First-principles data

| formula | symmetry | functional | result |
|---|---|---|---|
| Ba3Tm4O9 | R32 | r2SCAN meta-GGA | CBM effective mass 1.10 mₑ |
| Pm-3m BaNbO3(100) on P21/m Ir4Si5(001) | - | r²SCAN+rVV10 | work of separation W_sep 2.32 J/m2; shortest interfacial contact distance 1.69 angstrom; contact potential difference V_CPD -1.71 eV |